When Hg2SSe (I-42d) is calculated with r²SCAN, the unit cell volume (16 atoms) is 445.9 Å³. When trigonal In₄Al₂P₃Sb₃ (P3m1) is calculated with r²SCAN+D3(BJ), the unit-cell volume is 336.4 Å³ and the number of atoms in the cell is 12. When Ti2CS (P63/mmc) is calculated with OFR2, the conventional cell volume (Z = 2) is 98.48 Å³. When rhombohedral Lu₂Cr₇N₉ (R-3) is calculated with HSE06, the unit cell volume (hexagonal axes, 54 atoms) is 529.7 Å³. When tetragonal ZrTaNb₂Ge₂ (P4mm) is calculated with PET-OMAD-S (machine-learned potential), the unit-cell volume (Z = 1) is 104.3 Å³ and the volume per atom is 17.38 Å³. When post-perovskite CaIrO₃ is calculated with r²SCAN, the conventional cell volume is 226.0 Å³, the number of formula units Z is 4 and the volume per atom is 11.30 Å³. When Pd3CdH (Pm-3m) is calculated with r²SCAN, the cell volume V (Z = 1) is 65.80 Å³. When cubic ZrCoCuZn (F-43m) is calculated with rSCAN, the unit cell volume is 232.3 Å³ and the number of atoms in the cell is 16. When cubic Laves phase SmRu₂ is calculated with PBE, the unit-cell volume is 442.1 Å³ and the number of atoms in the cell is 24. We ran r²SCAN+D3(BJ) on orthorhombic GeN (Pnnm) and found that its unit cell volume (8 atoms) is 115.8 Å³. We ran r²SCAN on monoclinic CuGa₃O₆ (P2/c) and found that its cell volume V (80 atoms) is 766.4 Å³ and its volume per atom is 9.580 Å³. When rhombohedral LiBa₄B₃N₆ (R3m) is calculated with r²SCAN, the unit cell volume (hexagonal axes, Z = 3) is 738.8 Å³ and the volume per atom is 17.59 Å³. We ran PBEsol on SnSi2 (Cm) and found that its unit-cell volume is 585.3 Å³ and its number of formula units Z is 8. We ran rev-vdW-DF2 on Sc2Ge2Se3S2 (P-3m1) and found that its unit-cell volume is 199.8 Å³ and its number of formula units Z is 1. We ran r²SCAN on orthorhombic LiAg₃Pd₂H₄ (Amm2) and found that its cell volume (20 atoms) is 224.1 Å³. When Rh3Ru (Pm-3m) is calculated with optB86b-vdW, the cell volume V (Z = 1) is 54.72 Å³.